Calculated properties

ScMg14Zr (P4/mmm) by r2SCAN => formation energy 0.02 eV/atom
ZrSi0.35Ge0.65O4 (I41/a), chemically disordered alloy by HSE06 => calculated band gap with spin-orbit coupling 5.85 eV, calculated least direct gap 6.09 eV, calculated gap bowing 0.16 eV
Mo19 O48 (P1) by r²SCAN+U (remark: the magnetic order is undecided) => largest atomic moment 1.62 μB, magnetisation 0.02 T, lead of parallel spins over the best other order -12.5 meV per magnetic atom
Pd1 Se6 Ta2 (C2/m) by r²SCAN+rVV10 => nearest neighbours (Pd–Se) 2.45 Å, nearest neighbours (Ta–Se) 2.60 Å
Rb1 S2 Tb1 (R-3m), (10-11) facet, terminated by half a plane of Rb over S, from the bulk band edges by r²SCAN+rVV10 (remark: 4f levels left out) => surface electron affinity 1.98 eV
Bi2 Ca1 Mg1 Sr1 (Cmc21) by r2SCAN => powder d 25.9 pm/V, largest d with pump and harmonic polarised alike 41.5 pm/V, Miller ratio 0.029 pm/V
Co1 Ni1 Rh1 Ti1 (Pmmm) by r2SCAN => field gradient Vzz (Rh) -6.31 ×10²¹ V/m², field gradient's asymmetry (Rh) 0.27
LiZnBO3 (P-1) by HSE06+BSE => binding energy of the lowest direct exciton 0.730 eV, refractive index at 589 nm with excitons 1.799
ST12 Ge by PBEsol0 => calculated widest gap near the Fermi level 1.682 eV, calculated gap between filled and empty levels 1.682 eV
amorphous Sb20Ge18Se62 by r²SCAN+rVV10 (remark: a learned potential made the glass; its conductivities tend to be high) => Cahill-Pohl minimum thermal conductivity at 300 K 0.27 W/(m K), Cahill-Pohl minimum thermal conductivity at high temperature 0.27 W/(m K), longitudinal speed of sound 2.25 km/s, transverse speed of sound 1.23 km/s
Ge1 Ti2 (P4/nmm) by r2SCAN => magnetic moment 0.00 μB/atom
ordered Mg0.75Cd0.25O (P-6m2), same cell size and shape as Mg3ZnO4 by HSE06 => calculated band gap 3.30 eV
Bi3 Sb1 Se2 Te4 (R3m) by r²SCAN+D3(BJ) => formation energy -0.27 eV/atom
Y2TaMnSi2 (P-4m2) by r2SCAN => states at the Fermi level per eV per atom of its element (Y 4d) 0.49, states at the Fermi level per eV per atom of its element (Ta 5d) 0.56, states at the Fermi level per eV per atom of its element (Mn 3d) 0.50, states at the Fermi level per eV per atom of its element (Si 3p) 0.16
Ir1 La6 Rh2 Ru1 (R3), Ir-193 Mossbauer data by r2SCAN => isomer shift against Ir metal (Ir) 3.29 mm/s
BaSrCrO4 (P21/m) by HSE06 (remark: doubtful) => hole mass (harmonic mean over directions) 5.181 m_e
Cr1 O6 Ta1 Ti1 (Pc) by r²SCAN+U => calculated band gap 2.05 eV
K3 Nb1 S4 (Pnma), (001) facet, terminated by KS over 2 S, Nb and 2 K by r²SCAN+rVV10 => calculated gap at face 2.07 eV
Bi1 Mg2 Rh3 (P-3m1) by r2SCAN => formation energy -0.43 eV/atom
Al1 Ga1 O3 (R32), H_i defect by DD-RSH-CAM => transition level above valence band (+1/-1) 6.41 eV, transition level below conduction band (+1/-1) 1.26 eV
Ca1 F6 Fe1 (P-1) by r²SCAN+U => calculated band gap 0.67 eV
ordered Ga0.2Al0.8As0.6Sb0.4 (I-4m2), (100) facet, film 8.3 angstroms in thickness by r2SCAN => surface energy 0.69 J/m2
Mn12 P7 Tm2 (P-6) by r2SCAN => largest spin moment within a sphere without 4f moments 3.70 μB
K2SiBr6 (I4/m) by HSE06 => calculated band gap 3.01 eV